Ni2TeS6 in P-31m, #162
functional: LDA
remark: doubtful: it includes the strain energy of another functional's geometry
energy of formation: -0.3 eV/atom

Sc2VMoO6 in R3
functional: r2SCAN+U and HSE06
remark: signs depend on the cell's orientation
piezoelectric strain coefficient (d11): -1.6 pC/N
piezoelectric strain coefficient (d14): -2.8 pC/N
piezoelectric strain coefficient (d15): -11.5 pC/N
piezoelectric strain coefficient (d22): -3.3 pC/N
piezoelectric strain coefficient (d31): -1.1 pC/N
piezoelectric strain coefficient (d33): 2.7 pC/N

BiIn3S4 in Cc, #9, small electron polaron
functional: r2SCAN+rVV10
remark: no self-trapped carrier was found
trapping energy: 0.00 eV

CdZnSi2P4 in I-4, #82, As substituting for Si, 2b site (0, 0, 0.5)
functional: r2SCAN with HSE06 band edges
transition level above valence band (+1/0): 1.59 eV
transition level below conduction band (+1/0): 0.54 eV
transition level above valence band (0/-1): 1.91 eV
transition level below conduction band (0/-1): 0.22 eV